Simulation summary

- parascandolaite (potassium magnesium trifluoride): GGA-PBEsol theoretical band gap 7.13 eV